With r²SCAN with HSE06 band edges, we obtain for $\mathrm{Cl_{O}}$ in Zr$_6$SrO$_2$F$_{22}$ (P6$_3$mc) (2b site at fractional coordinates 1/3, 2/3, 0.35, optimal growth conditions for forming this defect) (remark: The perfect crystal gains by a distortion that a defect or a carrier set off in another calculation, so it is probably unstable at 0 K, and these numbers are for the undistorted form) a defect formation energy at the valence band maximum (q = +1) of -4.43 eV and a defect formation energy at the valence band maximum (q = -1) of 7.72 eV.
Calculations on $\mathrm{La_{Al}}$ in Al$_7$BN$_8$ (Cm) (4b lattice site, (x, y, z) = (0.34, 0.24, 0.17), growth limit where this defect forms most easily) with r²SCAN with HSE06 band edges (remark: further charges may be stable) yield a defect formation energy at the valence band maximum (q = +1) of 2.08 eV, a defect formation energy at the valence band maximum (q = 0) of 3.35 eV, a defect formation energy at the valence band maximum (q = -1) of 7.92 eV, a defect formation energy at the valence band maximum (q = -2) of 12.92 eV and a defect formation energy at the valence band maximum (q = -3) of 18.37 eV.
Calculations on Nd on Cd's site in Cd2SeS (P-4m2) (in the growth that favours it most) with r²SCAN+rVV10 with HSE06 band edges yield a defect formation energy at the valence band maximum (q = +1) of -0.19 eV and a defect formation energy at the valence band maximum (q = 0) of 1.55 eV.
With r²SCAN+rVV10 with HSE06 band edges, we obtain for $\mathrm{As_{i}}$ in chalcopyrite GaInAs$_2$ (in the growth limit that most favours this defect) (remark: further charges may be stable) a defect formation energy at the valence band maximum (q = +1) of 2.40 eV and a defect formation energy at the valence band maximum (q = -1) of 3.94 eV.
With r²SCAN+rVV10 with HSE06 band edges, we obtain for an antimony vacancy defect in tetragonal Al2BiSb (I-42d) (in the growth that favours it most) a defect formation energy at the valence band maximum (q = +3) of 3.21 eV, a defect formation energy at the valence band maximum (q = +2) of 3.10 eV, a defect formation energy at the valence band maximum (q = +1) of 2.68 eV, a defect formation energy at the valence band maximum (q = 0) of 3.33 eV, a defect formation energy at the valence band maximum (q = -1) of 3.46 eV and a defect formation energy at the valence band maximum (q = -2) of 4.54 eV.
Calculations on $\mathrm{H_{i}}$ in AlAgSeS (Cc) (in the growth limit that most favours this defect) with r²SCAN with HSE06 band edges yield a defect formation energy at the valence band maximum (q = +1) of 0.35 eV, a defect formation energy at the valence band maximum (q = 0) of 2.36 eV and a defect formation energy at the valence band maximum (q = -1) of 3.61 eV.
With r²SCAN with HSE06 band edges, we obtain for $\mathrm{N_{Si}}$ in orthorhombic Ru$_2$Si$_3$ (position 8d, fractional coordinates 0.13, 0.4, 0.4, growth limit with the lowest E$_{form}$ for this defect) (remark: further charges may be stable) a defect formation energy at the valence band maximum (q = +1) of 4.53 eV, a defect formation energy at the valence band maximum (q = -1) of 5.54 eV and a defect formation energy at the valence band maximum (q = -3) of 6.86 eV.
Calculations on $\mathrm{V_{O}}$ in zinc blende ZnO (in the growth limit that most favours this defect) with r²SCAN with HSE06 band edges (remark: further charges may be stable) yield a defect formation energy at the valence band maximum (q = +2) of -2.10 eV, a defect formation energy at the valence band maximum (q = +1) of -0.44 eV and a defect formation energy at the valence band maximum (q = 0) of 0.85 eV.